Simulation summary

Crystal, Space group, Theory, Result
CaY2F8, C2/m, r²SCAN, V/N 12.6 Å³/atom
YCo6Sn6, P6/mmm, r²SCAN, net spin moment 0.00 μ_B/atom
Bi25FeO39, P1, HSE06, maximum absolute local magnetic moment on Fe (atomic-sphere integration) 3.79 μB; maximum absolute local magnetic moment on O (atomic-sphere integration) 0.17 μB
La4Zn3In, R-3m, r²SCAN, principal component of the electric field gradient at the indium site 0.10 ×10²¹ V/m²; EFG asymmetry parameter η at the In site 0.00; In quadrupolar coupling constant CQ (absolute value) 1.91 MHz; highest zero-field quadrupole resonance frequency of the In nuclei 0.318 MHz